Simulation summary

CrI3 (C2/m)
functional: HSE06
theoretical layer band gap: 2.00 eV

Sr3La3YTe8 (R-3m)
functional: r2SCAN+rVV10
elastic constant (C11): 71.8 GPa
elastic constant (C12): 21.4 GPa
elastic constant (C13): 30.6 GPa
elastic constant (C33): 57.2 GPa
elastic constant (C44): 33.6 GPa
elastic constant (C14): -14.7 GPa

ordered In0.2Ga0.4Al0.4P (No. 119), neutral V_P (next to 2 Al and 2 Ga), vs. pure elements, 30 atoms/cell
functional: HSE06
remark: doubtful: it includes the strain energy of another functional's geometry
formation energy: 4.3 eV

Br8Cs3Mn2Tl (No. 164)
functional: r2SCAN+U+rVV10 shifted to the HSE06 gap
refractive index at 589 nm (across c): 1.80
refractive index at 589 nm (along c): 1.87